Calculated properties

Q: What does r2SCAN give for Ca2YAg9 [R-3m, #166]?
A: The Ca 3d contribution to N(EF) in states per eV per Ca atom is 0.53, the Y 4d contribution to N(EF) in states per eV per Y atom is 1.31 and the Ag 4d contribution to N(EF) in states per eV per Ag atom is 0.051.

Q: What does r2SCAN give for δ′-Ti2N [I41/amd, #141] (remark: −2.70 eV on another face)?
A: The DFT-r2SCAN adsorption energy of atomic chlorine is -2.956 eV.

Q: What does PET-OMat-S (machine-learned potential) give for AuCu2In [I-4m2, #119]?
A: The heat of formation is -0.05 eV atom⁻¹.

Task: estimate the HSE06 result for cotunnite-type SnCl2.
Answer: high-frequency dielectric constant ε∞ 4.56, n 2.13, n_max − n_min 0.191, below-bandgap Fresnel reflectance 0.131 and electronic polarizability volume 10.2 Å³ per formula unit

Task: estimate the PBEsol result for Mg4Sc4ZnAg [Cmmm] (remark: doubtful: it relaxed to a cell whose proportions differ from the given one's by over 8%).
Answer: density of states within about 0.2 eV of the Fermi energy 1.170 states/eV per atom, polycrystalline shear modulus in the Voigt-Reuss-Hill approximation 21.70 GPa, VRH Young's modulus 57.42 GPa, Poisson's ratio νH in the Hill approximation 0.323, longitudinal sound velocity vl (polycrystalline) 4.851 km/s and polycrystalline shear wave velocity 2.482 km/s

Task: estimate the r2SCAN result for MgGeN2 [Cm, #8] (T = 300 K).
Answer: 50% thermal conductivity accumulation frequency 103 1/cm and 90% thermal conductivity accumulation frequency 234 1/cm

Task: estimate the r2SCAN result for the (111) facet of Tl2ReCl6 [Fm-3m, #225] (thickness t = 22.5 Å) (remark: not the ground state).
Answer: surface electron affinity (EA) 4.58 eV

Q: What does r2SCAN with spin–orbit coupling give for Ba3Si2P4 [C2/c, #15] (remark: The undoped crystal's own electrons and holes change the coefficient by 10 μV/K or more up to 10¹⁹ per cm³ at 900 K, and the second set's often at heavier doping and lower temperature too. Those values, of which some even have their sign reversed, hang on the gap, and on giving electrons and holes the same relaxation time. r2SCAN usually makes a gap too narrow. HSE06 gives these bands a gap of 1.24 eV)?
A: The thermoelectric power of the undoped crystal along its lowest-resistivity direction at 600 K is -643 uV/K, the thermoelectric power of the undoped crystal along its lowest-resistivity direction at 900 K is -474 uV/K, the Seebeck coefficient α without doping (second most conductive axis, T = 600 K) is -416 uV/K, the Seebeck coefficient α without doping (second most conductive axis, T = 900 K) is -340 uV/K, the undoped Seebeck coefficient along the third-best conducting direction at 600 K is -53 uV/K and the undoped Seebeck coefficient along the third-best conducting direction at 900 K is -163 uV/K.